DFT results

* orthorhombic Pd1 Pt1 S2 [Pmmm, no. 47]: r²SCAN with spin–orbit coupling (remark: The undoped crystal's own electrons and holes change the coefficient by 10 μV/K or more up to 10¹⁹ per cm³ at 300 K, up to 10²⁰ at 600 K and up to 10²⁰ at 900 K, and the second set's often at heavier doping and lower temperature too. Those values hang on the gap, and on giving electrons and holes the same relaxation time. r2SCAN usually makes a gap too narrow. HSE06 gives these bands a gap of 0.96 eV) electrical conductivity per relaxation time σ/τ of the undoped material at 300 K 0.083 ×10¹⁸ per Ω m s, electrical conductivity per relaxation time σ/τ of the undoped material at 600 K 1.3 ×10¹⁸ per Ω m s, electrical conductivity per relaxation time σ/τ of the undoped material at 900 K 4.7 ×10¹⁸ per Ω m s
* monoclinic Ba1 O9 S3 [P21, no. 4]: r2SCAN meta-GGA electron Fröhlich parameter α_e 17.2, hole Fröhlich coupling constant 25.8, ⟨ħω_LO⟩ 35 meV
* orthorhombic ordered Sn0.75Ge0.25O2 [Immm, no. 71], Cl_O defect, Wyckoff site 4h, x = 0, y = 0.2, z = 0.5, growth conditions giving the lowest defect formation energy: r²SCAN with HSE06 band edges (remark: further charges may be stable) formation energy at the VBM for charge state 0 2.63 eV
* orthorhombic Ir1 Ti1 [Cmcm, no. 63]: r2SCAN meta-GGA DOS(E_F) (with SOC) 0.27 per eV per atom, atomization energy per atom with SOC 6.46 eV atom⁻¹
* monoclinic Cd1 Cu2 S3 Si1 Te1 [Cm, no. 8]: r²SCAN+rVV10 calculated density 4.90 g cm⁻³, E_hull (compound itself excluded from the hull) 54 meV per atom, cohesive energy per atom 3.75 eV atom⁻¹
* wurtzite-derived ZnSiN2, O_N defect, Wyckoff position 4a at (0.06, 0.6, 0.35), chemical potentials most favourable to the defect: r²SCAN with HSE06 band edges (remark: further charges may be stable) formation energy at the VBM for charge state +1 -1.95 eV, formation energy at the VBM for charge state -1 7.39 eV
* orthorhombic Al5 Ir6 Sc1 [Immm, no. 71]: r2SCAN meta-GGA DOS(E_F) (with SOC) 0.16 per eV per atom, atomization energy per atom with SOC 6.05 eV atom⁻¹
* monoclinic C13H7Cl2FO2 [P21, no. 4]: r²SCAN with spin–orbit coupling spin splitting ΔE_VB 0.00 meV, spin-orbit-induced spin splitting in the conduction band 0.00 meV